Formula & Symmetry & Method & Remark & Magnetic moment per formula unit [μB] \\
\hline
CsNa8Br & P4mm & optB86b-vdW & - & 0.00 \\
PbGeTa$_2$S$_4$ & P-3m1, #164 & r2SCAN & - & 0.00 \\
Ba2ScInSe5 & Cmc21 & r2SCAN+rVV10 & - & 0.00 \\
KHTe & R3m, #160 & r2SCAN+rVV10 & - & 0.00 \\
VScAg$_2$S$_4$ & C2/m, #12 & r2SCAN & - & 0.00 \\
Sn$_2$CaO$_3$ & Pnma, #62 & HSE06 & - & 0.00 \\
γ′-AlNi$_3$ & - & AM05 & - & 0.68 \\
Al$_3$Sr & Cmcm, #63 & r2SCAN & - & 0.00 \\
MnNi$_3$O$_6$ & R3, #146 & r2SCAN+U & - & 1.0 \\
CuNiCo & I4mm, #107 & vdW-DF-cx & another spin order may be lower & 2.15 \\
Cd15ReO8Te8 & C2 & r2SCANh & - & 2.00 \\
PtPdF$_6$ & R-3, #148 & r2SCAN & - & 2.0 \\